We ran r²SCAN on Mn5Pt6Cu in Immm and found that its net magnetization is 0.00 μB/atom.
When Magnéli phase V7O13 is calculated with r²SCAN+U, the net magnetization is 0.45 μB/atom.
When the (110) facet of InCo2Ta in Fm-3m, no. 225 (film thickness 4.3 Å) is calculated with PBEsol+SOC, the net magnetization is 0.03 μB/atom.
We ran r²SCAN+rVV10 on Ca2CrO3Br in P4/nmm (remark: not the ground state) and found that its net magnetization is 0.43 μB/atom.